Rb₂CuVS₄ in Fddd, No. 70 | DFT-r2SCAN | cell volume (Z = 8): 1721 Å³
Sn3Se5Te in R3 | rev-vdW-DF2 | cell volume (hexagonal axes): 735.4 Å³ | number of atoms in the cell: 27
MgCu₂Au₂ in C2/m, No. 12 | DFT-r2SCAN | volume of the conventional unit cell: 150.5 Å³ | number of formula units Z: 2 | volume per atom: 15.05 Å³
KAgZn₃O₄ in Cm, No. 8 | DFT-PBEsol | unit-cell volume (Z = 2): 239.6 Å³ | volume per atom: 13.31 Å³
NaInSe₂ in C2, No. 5 | PET-MAD-S 1.6 (machine-learned potential) | unit cell volume: 211.3 Å³ | number of formula units Z: 2
TaV₈Mo in C2/m, No. 12 | MACE-MPA-0 (machine-learned potential) | cell volume: 282.9 Å³ | number of formula units Z: 2
InAlP₂ in Pmn2₁, No. 31 | DFT-r2SCAN | unit-cell volume (8 atoms): 183.7 Å³
BaCa₇Cu₈N₈ in I4̄m2, No. 119 | DFT-r2SCAN | volume of the unit cell: 754.6 Å³ | number of formula units Z: 2 | volume per atom: 15.72 Å³
Sc₃Mg₂Zr₃ in Immm, No. 71 | DFT-r2SCAN | unit cell volume: 376.2 Å³ | number of formula units Z: 2 | volume per atom: 23.51 Å³
gallium monoarsenide (GaAs) | RPBE+SOC | unit cell volume: 196.1 Å³ | number of formula units Z: 4
rock-salt strontium monoselenide in Fm3̄m, No. 225 | DFT-PBE | unit cell volume (8 atoms): 253.3 Å³
VMo₇ in P4/mmm, No. 123 | HISS+SOC | volume of the unit cell: 120.3 Å³ | number of formula units Z: 1 | volume per atom: 15.03 Å³
CaPdRuGe2 in I-4m2 | optB86b-vdW | unit cell volume (10 atoms): 183.0 Å³
SnGeO₄ in Imm2, No. 44 | DFT-r2SCAN | unit cell volume (48 atoms): 513.0 Å³
AgMg2InS4 in Pmn21 | r2SCAN+rVV10 | unit cell volume (Z = 2): 374.1 Å³
SmMg2Cu in Cmcm | DFT-r2SCAN | unit cell volume: 352.5 Å³ | number of atoms in the cell: 16
ZrTc in Pm-3m | DFT-r2SCAN | unit-cell volume (2 atoms): 35.22 Å³ | volume per atom: 17.61 Å³
baddeleyite-type scandium oxide fluoride | PBE0 | volume of the conventional unit cell (12 atoms): 137.4 Å³ | volume per atom: 11.45 Å³
Cs₂HfAt₆ in Fm3̄m, No. 225 | r2SCAN+rVV10 | cell volume V (Z = 4): 1671 Å³
RaLaYSnOS in P4/nmm, No. 129 | r2SCAN+rVV10 | unit-cell volume: 332.4 Å³ | number of atoms in the cell: 12
Nb₃Al₂Mo₄ in P3̄m1, No. 164 | DFT-HSE06 | unit cell volume (Z = 1): 145.8 Å³
WMoO₆ in P4/mmm, No. 123 | DFT (LDA) | unit-cell volume (8 atoms): 108.1 Å³
IrBi₂ in Pbcn, No. 60 | DFT-r2SCAN | cell volume (12 atoms): 310.1 Å³ | volume per atom: 25.84 Å³
KNbSBr₄ in C2, No. 5 | HSE06+D3 | cell volume (14 atoms): 404.9 Å³